At the DFT (r2SCAN) level, Sc4Pd2Cu3 in C2/m shows a L* of 71, a redness (a*) of 9, a CIELAB b* (+ yellow, − blue) of 6 and a C*_ab of 11.
At the DFT (r2SCAN) level, CaCu2Al5 intermetallic in No. 71 shows a L* of 84, a redness (a*) of -4, a CIELAB b* (+ yellow, − blue) of -3 and a C*_ab of 5.
According to DFT (r2SCAN), La8Au2Zn intermetallic in No. 12 has a L* of 86, a redness (a*) of 0.00, a CIELAB b* (+ yellow, − blue) of 2 and a C*_ab of 2.
According to DFT (r2SCAN), Au2Zn8Ga intermetallic in No. 12 has a L* of 92, a redness (a*) of 0.00, a CIELAB b* (+ yellow, − blue) of 3 and a C*_ab of 3.